Computed values

Crystal & Space group & System & Method & Remark & Result \\
\hline
CuSc5S4 & C2/m & - & r2SCAN & - & elastic constant (C46) -20.1 GPa \\
Ba4Ti2IrO10 & Cmce & - & HSE06 & - & sizes of the largest moments within atomic spheres (Ir) 0.48 μB; sizes of the largest moments within atomic spheres (O) 0.11 μB \\
W3V & P4/mmm & - & LDA & doubtful & density of states within about 0.2 eV of the Fermi level 0.397 states/eV per atom \\
SrHf2S4 & Cmcm & - & HSE06 & - & calculated band gap 0.00 eV \\
GaO(110) surface & Imm2 & 11.5 Å thick layer & HSE06 & doubtful & work function 5.12 eV \\
Zn4TeSe3 & R3m & - & r2SCAN+rVV10 & - & mean linear thermal expansion (1000 K) 8.2 ppm/K; mean linear thermal expansion (1300 K) 8.2 ppm/K \\
osmium(0001)/GST124(0001) interface & - & - & r2SCAN+rVV10 & - & shortest distance across 2.63 Å; interface dipole 1.04 eV \\
La5Ru3Ge2 & I2_13 & - & r2SCAN & - & nearest neighbours (Ru–Ge) 2.61 Å; nearest neighbours (La–Ru) 2.77 Å \\